DFT results

rev-vdW-DF2 gives Nb3Co3SnGeSi2 (space group Pm, #6) a conventional cell volume of 155.7 Å³, a number of formula units Z of 1 and a volume per atom of 15.57 Å³.
rev-vdW-DF2 gives MnFeSe2 (space group P-4m2, #115) a conventional cell volume (4 atoms) of 72.41 Å³.
r2SCAN+rVV10 gives RhMo2Te4 (space group P-1, #2) a conventional cell volume (Z = 9) of 1701 Å³.
MACE-MPA-0 (machine-learned potential) gives VTiCN (space group Cm, #8) a conventional cell volume of 74.06 Å³, a number of formula units Z of 2 and a volume per atom of 9.257 Å³.
PBE+D3 gives Ni4B3 (space group Pnma) a conventional cell volume of 229.0 Å³, a number of formula units Z of 4 and a volume per atom of 8.180 Å³.
r2SCAN meta-GGA predicts that WIr8 (space group I4/mmm, #139) has a conventional cell volume of 258.2 Å³ and a number of atoms in the cell of 18.
SevenNet-l3i5 (machine-learned potential) gives ilmenite-type MgSnO3 (space group R-3, #148) a conventional cell volume (hexagonal axes, 30 atoms) of 352.2 Å³.
r2SCAN meta-GGA gives 2H-LiTaSe2 a conventional cell volume of 144.1 Å³ and a number of atoms in the cell of 8.
DFT (PBEsol) gives In4AsP3 (space group Pm-3m, #221) a conventional cell volume of 167.2 Å³ and a number of atoms in the cell of 8.
optPBE-vdW predicts that CdZn4S4Se (space group Imm2, #44) has a conventional cell volume of 444.4 Å³ and a number of formula units Z of 2.
DFT (PBE) predicts that GaBNP (space group P3m1, #156) has a conventional cell volume (4 atoms) of 48.10 Å³.
r2SCAN meta-GGA predicts that La2SnO2 (space group I4/mmm, #139) has a conventional cell volume of 239.4 Å³ and a number of atoms in the cell of 10.
GFN1-xTB (tight binding) gives Sn4Ge3Si3 (space group Imm2, #44) a conventional cell volume (20 atoms) of 534.0 Å³.
DFT (PBEsol) predicts that Cr2WHfN4 (space group P3m1, #156) (remark: doubtful) has a conventional cell volume of 149.6 Å³ and a number of atoms in the cell of 16.
optB86b-vdW gives α-Na2B4O7 a conventional cell volume of 585.0 Å³, a number of atoms in the cell of 52 and a volume per atom of 11.25 Å³.
DFT (PBEsol) gives Pt2GeSi (space group P21) a conventional cell volume (8 atoms) of 123.7 Å³.
SevenNet-l3i5 (machine-learned potential) gives WTaFe2 (space group Fm-3m, #225) a conventional cell volume (Z = 4) of 223.9 Å³ and a volume per atom of 13.99 Å³.
r2SCAN meta-GGA gives GdNi2Zn3 (space group P6/mmm) a conventional cell volume (6 atoms) of 91.26 Å³.
r2SCAN meta-GGA gives GaAl3N4 (space group Pm, #6) a conventional cell volume (8 atoms) of 85.12 Å³ and a volume per atom of 10.64 Å³.
r2SCAN+rVV10 gives BaTiO3 (space group P63/mmc, #194) a conventional cell volume (20 atoms) of 268.6 Å³ and a volume per atom of 13.43 Å³.
r2SCAN meta-GGA predicts that ZrCuSi (space group P63/mmc, #194) has a conventional cell volume (Z = 2) of 94.68 Å³.
r2SCAN meta-GGA gives Ag7SnSe6 (space group R3) a conventional cell volume (hexagonal axes, Z = 3) of 947.1 Å³.
r2SCAN meta-GGA gives TiP4O12 (space group C2/c, #15) a conventional cell volume of 858.2 Å³ and a number of formula units Z of 4.
DFT (PBEsol) predicts that CrCo4Rh2Pd (space group P-4m2) (remark: doubtful) has a conventional cell volume (Z = 1) of 95.24 Å³.